Simulation summary

Rb3AuI2 (Immm, orthorhombic) by r²SCAN+rVV10 => nearest neighbours (Rb–Au) 3.48 Å, nearest neighbours (Rb–I) 3.60 Å